Formula  Space group  Theory  Result
Mg2SrBa3Si4O14  Cm  r2SCAN meta-GGA  volume of the conventional unit cell 713.5 Å³; number of formula units Z 2; volume per atom 14.87 Å³
SnTeO4  Cmmm  DFT (PBEsol)  conventional cell volume 160.1 Å³; number of atoms in the cell 12
UNa2O3  C2/m  HISS  volume of the unit cell (24 atoms) 340.4 Å³
KAlSiAs2  P63mc  r²SCAN+rVV10  unit-cell volume (Z = 2) 244.0 Å³